Task: estimate the r2SCAN result for PbZrO3 (P21/c, No. 14).
Answer: unit-cell volume 300.4 Å³ and number of atoms in the cell 20

Q: What does PBEsol give for SnSi5C6 (P3m1, No. 156)?
A: The conventional cell volume is 134.7 Å³, the number of atoms in the cell is 12 and the volume per atom is 11.22 Å³.

Task: estimate the r2SCAN result for Ba3CuPdO5 (Imma, No. 74).
Answer: unit-cell volume 712.0 Å³ and number of formula units Z 4

Task: estimate the PET-OMat-S (machine-learned potential) result for Mg5S3Se2 (I-4m2, No. 119).
Answer: unit cell volume 491.7 Å³ and number of formula units Z 2

Q: What does r²SCANh give for β-NiS?
A: The unit-cell volume (hexagonal axes, 18 atoms) is 261.5 Å³.

Task: estimate the PBE result for Pb2SnSSe2 (P3m1, No. 156).
Answer: conventional cell volume 169.8 Å³, number of formula units Z 1 and volume per atom 28.31 Å³

Task: estimate the MACE-MPA-0 (machine-learned potential) result for NaInCu2O4 (Amm2, No. 38).
Answer: unit cell volume (16 atoms) 193.9 Å³

Task: estimate the r²SCAN+rVV10 result for HgCd2Se3 (Cc).
Answer: conventional cell volume (Z = 4) 686.2 Å³

Task: estimate the r²SCAN+U result for Cs4V3F10 (C2/m, No. 12).
Answer: volume of the conventional unit cell 636.1 Å³, number of atoms in the cell 34 and volume per atom 18.71 Å³

Q: What does r2SCAN give for Ca2Al2Ge2Te (P63/mmc)?
A: The unit cell volume (Z = 2) is 342.6 Å³.

Task: estimate the r2SCAN result for Tm6NiTe2 (P-62m).
Answer: unit cell volume (9 atoms) 225.8 Å³

Q: What does PBEsol give for YVB4 (Pmmm, No. 47)?
A: The cell volume V (Z = 1) is 57.97 Å³ and the volume per atom is 9.661 Å³.